r²SCANh run on LiSrAl3N4 (strontium lithium nitridoaluminate) (space group P-1) finished: volume of the unit cell (36 atoms) = 410.8 Å³, volume per atom = 11.41 Å³
PET-OMat-S (machine-learned potential) run on Mn2IrPt (space group C2/m) (remark: not the ground state) finished: unit-cell volume = 305.9 Å³, number of atoms in the cell = 24, volume per atom = 12.75 Å³
vdW-DF2 run on K2SeCl4 (space group I4/mmm) finished: unit-cell volume (14 atoms) = 429.3 Å³
PW91 run on fcc iron (space group Fm-3m) (remark: not the ground state) finished: cell volume = 42.58 Å³, number of atoms in the cell = 4
LDA run on AgAl5 (space group Pmmm) finished: unit cell volume (Z = 1) = 95.26 Å³
PBEsol run on SrAu2Ga (space group P63/mmc) finished: volume of the conventional unit cell (8 atoms) = 182.9 Å³
PBE run on chalcopyrite CuInSe2 (space group I-42d) finished: cell volume (16 atoms) = 407.6 Å³
PBE run on PbBr2 (lead dibromide) (space group Cmce) finished: unit-cell volume (Z = 4) = 510.8 Å³
PBEsol run on Pb2SnZr3O9 (space group P-3m1) finished: unit cell volume (Z = 1) = 214.3 Å³, volume per atom = 14.29 Å³
r²SCAN+D4 run on Ba3Sr4O7 (space group Immm) finished: volume of the unit cell (Z = 2) = 527.8 Å³
r²SCAN+rVV10 run on NaTe3 (space group P4/nmm) finished: cell volume = 252.3 Å³, number of atoms in the cell = 8
PBEsol run on wurtzite magnesium selenide (space group P63mc) finished: conventional cell volume (Z = 2) = 104.6 Å³
r²SCAN+rVV10 run on ZnIn2SnO6 (space group R3) finished: unit cell volume (hexagonal axes, Z = 3) = 358.2 Å³
r²SCAN+rVV10 run on NOF (nitrosyl fluoride) (space group Pnma) finished: cell volume V = 156.1 Å³, number of atoms in the cell = 12
r2SCAN run on La2PtGe3 (space group Imm2) finished: cell volume V (Z = 2) = 278.9 Å³
PBE run on CoMo (space group Pm-3m) (remark: not the ground state) finished: unit-cell volume (Z = 1) = 26.96 Å³, volume per atom = 13.48 Å³
r²SCAN+rVV10 run on LiTaO2F2 (space group I-4m2) finished: unit-cell volume (12 atoms) = 142.3 Å³
r²SCAN+rVV10 run on LaHfSbO5 (space group P21/c) finished: unit cell volume (Z = 4) = 450.2 Å³
PET-OMat-S (machine-learned potential) run on Hf2ZrTaSi4 (space group Pmm2) finished: cell volume V = 139.2 Å³, number of formula units Z = 1, volume per atom = 17.41 Å³
SevenNet-0 (machine-learned potential) run on Mn2Co3Ge (space group P63/mmc) finished: cell volume (Z = 2) = 151.4 Å³, volume per atom = 12.62 Å³
r2SCAN run on Cs12CrIr3F28 (space group Immm) finished: cell volume = 1796 Å³, number of formula units Z = 2
HISS run on ZrTi2N (space group C2/m) finished: volume of the conventional unit cell (Z = 2) = 119.3 Å³, volume per atom = 14.92 Å³
r2SCAN run on Li16Zn8Al16Se37S2 (space group P1) finished: unit-cell volume = 1819 Å³, number of formula units Z = 1, volume per atom = 23.02 Å³
r2SCAN run on La5Al9 (space group R-3m) finished: conventional cell volume (hexagonal axes) = 991.6 Å³, number of atoms in the cell = 42